DFT results

* G-type Pr<sub>2</sub>Si<sub>2</sub>O<sub>7</sub>: r2SCAN meta-GGA unit cell volume 619.5 Å³, number of atoms in the cell 44, volume per atom 14.08 Å³
* MnCaSi<sub>2</sub>O<sub>6</sub> (space group No. 148): PET-OMat-S (machine-learned potential) unit cell volume (hexagonal axes) 394.5 Å³, number of formula units Z 3
* Hg<sub>2</sub>Cd<sub>2</sub>MgO<sub>5</sub> (space group No. 1): r2SCAN meta-GGA unit cell volume 157.8 Å³, number of formula units Z 1
* Ra<sub>2</sub>TeF<sub>2</sub> (space group No. 139): SOGGA unit cell volume (10 atoms) 277.1 Å³, volume per atom 27.71 Å³
* Mg2PdAl (space group P63/mmc): DFT (PBEsol) unit cell volume 142.5 Å³, number of atoms in the cell 8
* AlCuLi<sub>2</sub> (space group No. 225): r2SCAN meta-GGA unit cell volume 214.9 Å³, number of formula units Z 4, volume per atom 13.43 Å³
* RbNaBe2F6 (space group P21): DFT (PBEsol) unit cell volume 302.8 Å³, number of formula units Z 2
* Fe<sub>2</sub>CaO<sub>6</sub> (space group No. 162): r²SCAN+U unit cell volume 103.0 Å³, number of formula units Z 1